Calculated properties

Co3Re [Imm2] / PET-OMat-S (machine-learned potential) / unit cell volume (8 atoms) 93.42 Å³
Ge8NbTi2V [C222] / DFT (PBEsol) / volume of the conventional unit cell 366.3 Å³ / number of formula units Z 2 / volume per atom 15.26 Å³
C2Hf [P6/mmm] / DFT (PBE) / cell volume (Z = 1) 28.95 Å³
BrIO8Rb2 [I-4m2] / hybrid DFT (HSE06) / volume of the unit cell (24 atoms) 479.3 Å³ / volume per atom 19.97 Å³
Al4MnO8 [P2_1/c] / hybrid DFT (HSE06) / unit cell volume (26 atoms) 223.1 Å³
L12 Fe3Ni / DFT (r2SCAN) (remark: doubtful) / conventional cell volume 46.56 Å³ / number of atoms in the cell 4
Ba2SSe [P4/mmm] / DFT (PBEsol) / volume of the unit cell 133.8 Å³ / number of formula units Z 1 / volume per atom 33.46 Å³
ClF5Mo2 [I-4m2] / r2SCAN+U / cell volume 720.0 Å³ / number of formula units Z 4
Ag3Mn [P4/mmm] / DFT (PBEsol) / cell volume 65.04 Å³ / number of formula units Z 1
Dy5Tl4 [P6_3/mcm] / DFT (r2SCAN) / unit-cell volume 495.5 Å³ / number of formula units Z 2 / volume per atom 27.53 Å³
rock-salt OZn [Fm-3m] / optB88-vdW / unit cell volume 80.04 Å³ / number of atoms in the cell 8
Ir3OsRh2 [Cmmm] / DFT (r2SCAN) / cell volume V (12 atoms) 168.0 Å³ / volume per atom 14.00 Å³
Mo5Ti [P2/m] / BLYP / conventional cell volume 98.09 Å³ / number of formula units Z 1 / volume per atom 16.35 Å³
InGaAlAs3 [P3m1] / PET-OMat-S (machine-learned potential) / unit-cell volume (6 atoms) 153.6 Å³
Au2Zr [I4/mmm] / DFT (LDA) / volume of the conventional unit cell 107.0 Å³ / number of formula units Z 2
O4SiTi [F-43m] / SevenNet-0+D3(BJ) (machine-learned potential) / unit cell volume 498.0 Å³ / number of atoms in the cell 24 / volume per atom 20.75 Å³
Cl2GeY2 [C2/m] / r2SCAN+D3(BJ)-ATM / unit cell volume 264.1 Å³ / number of formula units Z 2 / volume per atom 26.41 Å³
MoO6Sr3 [R-3] / hybrid DFT (HSE06) / volume of the unit cell (hexagonal axes) 949.8 Å³ / number of formula units Z 6 / volume per atom 15.83 Å³
CoNiSi [P4/nmm] / MACE-MPA-0 (machine-learned potential) / unit-cell volume 69.33 Å³ / number of atoms in the cell 6
BaNi2Fe2N4 [P21/m] / DFT (r2SCAN) / unit cell volume (72 atoms) 926.6 Å³
BiSb [P2_1/m] / PET-MAD-S 1.6 (machine-learned potential) / volume of the conventional unit cell (4 atoms) 137.4 Å³ / volume per atom 34.35 Å³
Zr3N2 [R-3c] / hybrid DFT (HSE06) / cell volume V (hexagonal axes) 427.8 Å³ / number of atoms in the cell 30 / volume per atom 14.26 Å³
HfMg2O4 [C2/m] / DFT (PBEsol) / unit cell volume 178.5 Å³ / number of formula units Z 2
AuBiCs3Rb2Sb [R3m] / MS0 / unit cell volume (hexagonal axes) 1083 Å³ / number of atoms in the cell 24 / volume per atom 45.14 Å³